BSE on r2SCAN predicts that zinc carbodiimide (ZnCN$_{2}$) (space group I$\bar{4}$2d) has a C K-edge linear dichroism of 16.00 Mb and a Bethe-Salpeter exciton binding energy E$_{b}$ of the first C 1s absorption peak of 3.0 eV.